Calculated properties

Q: What does r²SCAN+rVV10 give for a platinum ditelluride/tungsten sulfoselenide van der Waals heterostructure?
A: The binding energy is 15.8 meV/Å², the spacing is 3.59 Å and the interface dipole is -0.0834 eV.

Task: estimate the r²SCAN+rVV10 result for a lead iodide/zirconium nitride iodide van der Waals heterostructure.
Answer: binding energy 10.94 meV/Å² and spacing 3.802 Å

Task: estimate the r²SCAN+rVV10 result for MoSSe on MoS2.
Answer: binding energy 17.75 meV/Å², spacing 3.489 Å and interface dipole -0.063 eV

Task: estimate the r²SCAN+rVV10 result for a WTeS/MoSeTe van der Waals heterostructure.
Answer: binding energy 18.0 meV/Å², spacing 3.63 Å and interface dipole 0.140 eV

Q: What does r²SCAN+rVV10 give for CaI2 on HfSSe?
A: The binding energy is 10.0 meV/Å², the spacing is 3.66 Å and the interface dipole is -0.0839 eV.

Q: What does r²SCAN+rVV10 give for a zirconium trisulfide/gallium germanium telluride van der Waals heterostructure?
A: The binding energy is 14.9 meV/Å², the spacing is 3.64 Å and the interface dipole is 0.119 eV.

Q: What does r²SCAN+rVV10 give for a boron nitride/indium monoselenide van der Waals heterostructure?
A: The binding energy is 13.7 meV/Å², the spacing is 3.49 Å and the interface dipole is -0.137 eV.

Q: What does r²SCAN+rVV10 give for a tungsten diselenide/gallium selenide van der Waals heterostructure?
A: The binding energy is 14.56 meV/Å², the spacing is 3.541 Å and the interface dipole is 0.009 eV.

Task: estimate the r²SCAN+rVV10 result for an indium monoselenide/zirconium diselenide van der Waals heterostructure.
Answer: binding energy 12.63 meV/Å², spacing 3.454 Å and interface dipole -0.057 eV

Q: What does r²SCAN+rVV10 give for In2Se3-tet on HfSe3?
A: The binding energy is 14.07 meV/Å², the spacing is 3.547 Å and the interface dipole is 0.017 eV.

Task: estimate the r²SCAN+rVV10 result for a tungsten disulfide/bismuth tellurobromide van der Waals heterostructure.
Answer: binding energy 12.86 meV/Å² and spacing 3.381 Å

Q: What does r²SCAN+rVV10 give for WSi2N4 on In2Se3-tet?
A: The binding energy is 16.06 meV/Å², the spacing is 3.354 Å and the interface dipole is -0.114 eV.

Task: estimate the r²SCAN+rVV10 result for a lead(II) oxide/molybdenum diselenide van der Waals heterostructure.
Answer: binding energy 13.7 meV/Å², spacing 3.64 Å and interface dipole -0.225 eV

Task: estimate the r²SCAN+rVV10 result for a HfSSe/MoxW1−xTe2 (x = 0.75) van der Waals heterostructure.
Answer: binding energy 15.69 meV/Å², spacing 3.666 Å and interface dipole 0.138 eV

Q: What does r²SCAN+rVV10 give for a tin monosulfide/arsenene van der Waals heterostructure?
A: The binding energy is 17.67 meV/Å², the spacing is 3.374 Å and the interface dipole is -0.057 eV.

Task: estimate the r²SCAN+rVV10 result for a ZrSeS/bismuth telluride van der Waals heterostructure.
Answer: binding energy 13.5 meV/Å², spacing 3.45 Å and interface dipole 0.130 eV

Q: What does r²SCAN+rVV10 give for a tin disulfide/zirconium nitride chloride van der Waals heterostructure?
A: The binding energy is 12.27 meV/Å², the spacing is 3.399 Å and the interface dipole is 0.031 eV.